Computed values

At the r2SCAN meta-GGA level, Mn2NRh (No. 166) shows an imaginary dielectric function ε2 (interband only) at 3 eV of 15 and an imaginary dielectric function ε2 (interband only) at 5 eV of 7.1.

At the r2SCAN meta-GGA level, inverse Heusler CoFe2Ga shows an imaginary dielectric function ε2 (interband only) at 3 eV of 13 and an imaginary dielectric function ε2 (interband only) at 5 eV of 6.0.